Calculated properties

TiHfS2Se2 (space group C2/m) | r2SCAN+rVV10 (remark: doubtful) | lowest optical phonon frequency at Γ (imaginary shown as negative): -60.34 cm-1
AlGa3AsSb3 (space group Cm), on the lattice of Ga3AlPSb3 | MACE-MPA-0 (machine-learned potential) | lowest optical phonon frequency at Γ (imaginary shown as negative): 47.09 cm-1
TiCs2Br5I (space group I4mm), +0.5% biaxial strain in the (110) plane | DFT-r2SCAN | lowest optical phonon frequency at Γ (imaginary shown as negative): 28.81 cm-1 | mean high-frequency relative permittivity: 3.713 | long-wavelength index of refraction (isotropic average): 1.927
RhTa (space group Cmcm) | PET-MAD-S 1.6 (machine-learned potential) | lowest optical phonon frequency at Γ (imaginary shown as negative): 93.22 cm-1